Simulation summary

Q: What does r²SCAN+U give for MnSrGe2O6 (space group C2/c, #15) (at a temperature of 600 K)?
A: The κ_lat (a axis) is 2.5 W/(m K), the b-axis lattice thermal conductivity is 2.2 W/(m K) and the lattice thermal conductivity along [001] is 2.8 W/(m K).

Q: What does DFT-r2SCAN give for In2Cu2PdIrTi2 (space group P-4m2, #115)?
A: The electronic density of states at the Fermi level N(EF) is 0.57 per eV per atom.

Task: estimate the rVV10 result for NiCuTi4 (space group P4/mmm, #123) (at 8 gigapascals).
Answer: electronic DOS in a window of about ±0.2 eV centered on the Fermi energy 0.598 states/eV per atom

Task: estimate the r²SCAN with spin–orbit coupling result for Hg3GeS2F6 (space group C2/m, #12).
Answer: spin splitting of the valence band 0.00 meV, linear-in-k valence-band spin-splitting parameter 0.00 eV Å, spin-orbit-induced spin splitting in the conduction band 0.00 meV and k-linear conduction-band spin-splitting coefficient 0.00 eV Å